trigonal Rb3CaAs2O6 (P-3m1) | r2SCAN meta-GGA | plasma frequency 0.81 eV | rms Fermi velocity 1.08 ×10⁵ m/s | resistivity times mean free path 87.3 ×10⁻¹⁶ Ω m² | lowest plasma frequency 0.79 eV | highest plasma frequency 0.86 eV | resistivity times mean free path along best axis 81.8 ×10⁻¹⁶ Ω m²
rhombohedral MgZrN2 (R-3m), p-type transport | HSE06 + spin-orbit coupling | Seebeck coefficient at 900 K (doping 1e+18 per cm³) 762 μV/K | Seebeck coefficient at 900 K (doping 1e+19 per cm³) 564 μV/K | Seebeck coefficient at 900 K (doping 1e+20 per cm³) 367 μV/K | Seebeck coefficient at 900 K (doping 1e+21 per cm³) 179 μV/K
cubic Nb3Mo5 (Im-3m) | PET-OMAD-S (machine-learned potential) | bulk modulus 217 GPa
monoclinic CaIn2F8 (C2/m) | r2SCAN meta-GGA | net magnetic moment 0.00 μB/atom
V2Fe2Co2GeSi (P-4m2) | r2SCAN meta-GGA | reflectance (450 nm) 63 % | reflectance (550 nm) 63 % | reflectance (633 nm) 62 % | reflectance (650 nm) 61 %
monoclinic Tl5BrF4 (C2/m) | r2SCAN+rVV10 shifted to the HSE06 gap | refractive index at 589 nm (along b) 2.30 | refractive index at 589 nm (along a) 2.37 | refractive index at 589 nm (perpendicular to the ab plane) 2.42
orthorhombic Ca2RhIrGa (Imm2) | r2SCAN meta-GGA | elastic constant (C44) 22.7 GPa | elastic constant (C55) 54.0 GPa | elastic constant (C66) 39.3 GPa
C24H18N6O2 (P-1) | r2SCAN+rVV10 shifted to the HSE06 gap | calculated onset above band gap 0.17 eV | onset of direct absorption at 10 per μm 2.78 eV | direct absorption at 589 nm 0.00 per μm | efficiency of an ideal solar cell 0.5 μm thick by direct absorption 9.3 %